Computed values

YAB (YAl3(BO3)4) [#155] by HSEsol => volume of the unit cell (hexagonal axes) 528.6 Å³, number of atoms in the cell 60
monoclinic Sr2ZrSnO6 [#14] by r²SCAN+D3(BJ)-ATM => volume of the unit cell (Z = 2) 269.8 Å³
tetragonal BiF5 [#87] by PBE+D3(BJ) => volume of the unit cell 187.4 Å³, number of atoms in the cell 12
wurtzite CdTe [P63mc] by Stillinger-Weber (force field) => volume of the unit cell (Z = 2) 135.9 Å³